compound, symmetry, system, method, remark, energy relative to the parallel start [meV per Fe atom]
rhombohedral LaFeO3 (lanthanum ferrite), No. 167, 90° spin-spiral state, r2SCAN, doubtful, -174.5